r2SCAN gives Li3UO4 (I4/mmm) a lowest optical phonon at the zone centre (negative if imaginary) of 167.8 cm⁻¹.
rVV10 gives Mg1 O4 Sn3 (Amm2) a lowest optical phonon at the zone centre (negative if imaginary) of 74.07 cm⁻¹.
PET-MAD-S 1.6 (machine-learned potential) gives ScInN2 (R-3m) a lowest optical phonon at the zone centre (negative if imaginary) of 156.3 cm⁻¹.
PET-OMAD-S (machine-learned potential) predicts that Sr3CuAg2As3 (R32) has a lowest optical phonon at the zone centre (negative if imaginary) of 60.28 cm⁻¹.
SevenNet-0 (machine-learned potential) predicts that Ti3Ir2AuGa2Al (Amm2) has a lowest optical phonon at the zone centre (negative if imaginary) of 55.12 cm⁻¹.
When BeO (P63mc) at ambient pressure is measured, the thermal conductivity is 272 W/(m K) (ceramic, 300 K, 2% porosity) and the thermal conductivity is 220 W/(m K). When BeO (bromellite, P63mc) at ambient pressure is measured, the thermal conductivity is 370 W/(m K) (in the basal plane). r2SCAN gives wurtzite BeO (4 GPa) a lowest optical phonon at the zone centre (negative if imaginary) of 339.4 cm⁻¹, a mean lattice thermal conductivity at 300 K of 398.5 W/(m K), a lattice thermal conductivity across the c axis at 300 K of 399.7 W/(m K), a lattice thermal conductivity along the c axis at 300 K of 396.1 W/(m K) and a mean lattice thermal conductivity at 300 K with a single isotope of each element of 407.9 W/(m K).
PBEsol gives Ge2 Ta2 W1 Zr1 (I4mm) (lattice fixed to that of HfZrTa2Ge2) a lowest optical phonon at the zone centre (negative if imaginary) of 67.12 cm⁻¹.
r2SCAN gives Al4 Ge1 O8 (C2/m) ([100] axis strained uniaxially by +2%) a lowest optical phonon at the zone centre (negative if imaginary) of 173.1 cm⁻¹, a mean electronic relative permittivity of 3.021 and a long-wavelength refractive index (mean over directions) of 1.738.
HSE06+D3(BJ) predicts that TiTe2 (P63mc) (+4.5% biaxial strain in the (0001) plane) has a lowest optical phonon at the zone centre (negative if imaginary) of 29.25 cm⁻¹.
HSE06+D3(BJ) predicts that Ga4BiSb3 (I4mm) has a lowest optical phonon at the zone centre (negative if imaginary) of 57.56 cm⁻¹.
PBEsol predicts that Hg1 S6 Te2 Zn7 (P3m1) has a lowest optical phonon at the zone centre (negative if imaginary) of 21.68 cm⁻¹, a mean lattice thermal conductivity at 300 K of 3.870 W/(m K), a lattice thermal conductivity across the c axis at 300 K of 4.757 W/(m K) and a mean lattice thermal conductivity at 300 K with a single isotope of each element of 3.979 W/(m K).
PBEsol predicts that Cd1 Pb3 Te4 (Pmm2) has a lowest optical phonon at the zone centre (negative if imaginary) of 22.47 cm⁻¹.
PET-OMat-S (machine-learned potential) predicts that Pt1 Rb2 Se2 (Immm) ((100) biaxial strain, ε = +3.6%) has a lowest optical phonon at the zone centre (negative if imaginary) of 35.80 cm⁻¹.
PBEsol gives O4 Rb4 Rh1 (C2/m) a lowest optical phonon at the zone centre (negative if imaginary) of 73.14 cm⁻¹.
LDA predicts that Li1 N1 O1 Ti1 (P-6m2) has a lowest optical phonon at the zone centre (negative if imaginary) of -134.1 cm⁻¹.
PBEsol predicts that Sr1 Te3 (P4/mbm) has a lowest optical phonon at the zone centre (negative if imaginary) of 11.17 cm⁻¹.